Calculated properties

- ZrVF₆ (#225): harmonic phonons (r2SCAN+U, with PBEsol+U's Born charges) zero-point vibrational energy (ZPVE) calculated with r2SCAN+U 50.9 meV per atom, r2SCAN+U vibrational entropy S_vib at 298 K 208.8 J/(mol K), phonon heat capacity at 298 K in the harmonic approximation (r2SCAN+U) 167.2 J/(mol K)